{"compound": "Ti2Fe2RhCuAl2", "space_group": "P-4m2", "method": "PBEsol+DMFT", "electronic heat capacity coefficient γ [mJ/(mol K²)]": 10.232}
{"compound": "Th2PaPuSe4", "space_group": "P2/m", "method": "r2SCAN+rVV10", "energy above hull [meV/atom]": 31, "cohesive energy [eV/atom]": 5.94, "states at Fermi level [per eV per atom]": 0.74, "unenhanced Sommerfeld coefficient [mJ/(mol K²)]": 13.92, "density [g/cm³]": 10.34, "formation energy with spin-orbit coupling [eV/atom]": -1.660}